Computed values

| Compound | Symmetry | System | Theory | Frequency at which the normalised accumulated lattice thermal conductivity reaches 50% [cm-1] | Frequency at which the normalised accumulated lattice thermal conductivity reaches 90% [cm-1] |
|---|---|---|---|---|---|
| SrCaZnF6 | P-31c | at 300 K | r2SCAN | 44 | 147 |
| BiAlIrO6 | P-31c | at 600 K | r2SCAN | 58 | 301 |
| Ba2YCr3O7 | Pmmm | at 600 K | r2SCAN+U | 80 | 366 |
| Zn2InPN4 | Pmn21 | at 600 K | r2SCAN | 63 | 107 |
| Ti3O5 | C2/m | at 300 K | r2SCAN+U | 91 | 297 |
| ZnMnInS4 | Imma | at 300 K | r2SCAN | 39 | 123 |
| Hg2As3Br | C2/c | at 300 K | r2SCAN+rVV10 | 26 | 166 |
| Ba2InTaO6 | Fm-3m | at 600 K | r2SCAN | 83 | 292 |
| gamma′-Ni3Al | Pm-3m | at 300 K | r2SCAN | 122 | 221 |
| Ca2RhSbO6 | P21/c | at 600 K | r2SCAN | 83 | 302 |